{"compound": "Bi2YTe", "space_group": "P4/nmm, No. 129", "method": "r²SCAN+rVV10, from the optical spectrum", "plasma frequency of the conduction electrons [eV]": 5.76}
{"compound": "AlZr2C MAX phase", "method": "r²SCAN, from the optical spectrum", "plasma frequency of the conduction electrons [eV]": 3.91}
{"compound": "ThSbN", "space_group": "I4/mmm", "method": "r²SCAN+rVV10, from the optical spectrum", "plasma frequency of the conduction electrons [eV]": 5.23}
{"compound": "WNaO3", "space_group": "Pm-3m, No. 221", "method": "r²SCAN, from the optical spectrum", "plasma frequency of the conduction electrons [eV]": 5.40}
{"compound": "AuRb2", "space_group": "Fm-3m, No. 225", "method": "r²SCAN, from the optical spectrum", "plasma frequency of the conduction electrons [eV]": 1.88}
{"compound": "Ga3Ca4Si5", "space_group": "P-6m2, No. 187", "method": "r²SCAN, from the optical spectrum", "plasma frequency of the conduction electrons [eV]": 3.94}
{"compound": "Rh6ScP4", "space_group": "P-6, No. 174", "method": "r²SCAN, from the optical spectrum", "plasma frequency of the conduction electrons [eV]": 2.05}
{"compound": "BiYSe", "space_group": "P4/nmm, No. 129", "system": "wavelength: 633, thickness: 10", "method": "PBE, from the optical spectrum", "plasma frequency of the conduction electrons [eV]": 4.91}
{"compound": "Zr2NBr2", "space_group": "P-3m1, No. 164", "system": "wavelength: 633, thickness: 10", "method": "r²SCAN+rVV10, from the optical spectrum", "plasma frequency of the conduction electrons [eV]": 3.90}
{"compound": "Al2Th2C3", "space_group": "C2/m, No. 12", "system": "wavelength: 633, thickness: 10", "method": "r²SCAN, from the optical spectrum", "plasma frequency of the conduction electrons [eV]": 1.63}
{"compound": "GaPd", "space_group": "P2_13, No. 198", "method": "r²SCAN, from the optical spectrum", "plasma frequency of the conduction electrons [eV]": 4.71}
{"compound": "CaZnGa", "space_group": "P-6m2", "method": "r²SCAN, from the optical spectrum", "plasma frequency of the conduction electrons [eV]": 5.60}
{"compound": "Ti2PTe2", "space_group": "R-3m, No. 166", "method": "r²SCAN, from the optical spectrum", "plasma frequency of the conduction electrons [eV]": 3.09}
{"compound": "Al2Cu4Pt", "space_group": "C2/m, No. 12", "method": "r²SCAN, from the optical spectrum", "plasma frequency of the conduction electrons [eV]": 6.85}
{"compound": "Au3Cd", "space_group": "Pm-3m", "method": "r²SCAN, from the optical spectrum", "plasma frequency of the conduction electrons [eV]": 8.73}
{"compound": "CdHgMg", "space_group": "Amm2, No. 38", "method": "r²SCAN, from the optical spectrum", "plasma frequency of the conduction electrons [eV]": 6.80}
{"compound": "Nb2BaO5", "space_group": "I4_1/amd, No. 141", "system": "wavelength: 633, thickness: 10", "method": "PBEsol, from the optical spectrum", "plasma frequency of the conduction electrons [eV]": 4.31}
{"compound": "Ru2Mg2Ge", "space_group": "P4/mbm, No. 127", "method": "r²SCAN, from the optical spectrum", "plasma frequency of the conduction electrons [eV]": 3.48}
{"compound": "Pd3C2O2", "space_group": "P-31m, No. 162", "method": "r²SCAN+rVV10, from the optical spectrum", "plasma frequency of the conduction electrons [eV]": 3.78}
{"compound": "VScC2", "space_group": "R-3m, No. 166", "method": "r²SCAN, from the optical spectrum", "plasma frequency of the conduction electrons [eV]": 3.41}
{"compound": "BiHgNa2", "space_group": "Fm-3m, No. 225", "method": "r²SCAN+rVV10, from the optical spectrum", "plasma frequency of the conduction electrons [eV]": 5.09}
{"compound": "Y2SeI2", "space_group": "P-3m1, No. 164", "system": "wavelength: 440, thickness: 10", "method": "r²SCAN+rVV10, from the optical spectrum", "plasma frequency of the conduction electrons [eV]": 2.04}
{"compound": "MgLiGe", "space_group": "F-43m, No. 216", "method": "r²SCAN, from the optical spectrum", "plasma frequency of the conduction electrons [eV]": 5.31}
{"compound": "YLiSe", "space_group": "R-3m, No. 166", "method": "r²SCAN, from the optical spectrum", "plasma frequency of the conduction electrons [eV]": 1.43}
{"compound": "InCd2Li2", "space_group": "R-3m, No. 166", "method": "r²SCAN, from the optical spectrum", "plasma frequency of the conduction electrons [eV]": 7.20}
{"compound": "CdMgCa", "space_group": "Pnma, No. 62", "method": "r²SCAN, from the optical spectrum", "plasma frequency of the conduction electrons [eV]": 4.43}
{"compound": "Mg2Cd", "space_group": "I4/mmm", "method": "r²SCAN, from the optical spectrum", "plasma frequency of the conduction electrons [eV]": 8.37}
{"compound": "Mg7Sr2LiP2", "space_group": "P4/nmm, No. 129", "method": "r²SCAN, from the optical spectrum", "plasma frequency of the conduction electrons [eV]": 4.00}
{"compound": "NbCsPo3", "space_group": "P6_3/mmc, No. 194", "method": "r²SCAN+rVV10, from the optical spectrum", "plasma frequency of the conduction electrons [eV]": 1.53}
{"compound": "AgPd5Se", "space_group": "P4/mmm, No. 123", "method": "r²SCAN, from the optical spectrum", "plasma frequency of the conduction electrons [eV]": 4.60}
{"compound": "ScPt2Te4I", "space_group": "P3m1, No. 156", "method": "r²SCAN+rVV10, from the optical spectrum", "plasma frequency of the conduction electrons [eV]": 1.92}
{"compound": "LuB6", "space_group": "Pm-3m, No. 221", "method": "r²SCAN, from the optical spectrum", "plasma frequency of the conduction electrons [eV]": 5.89}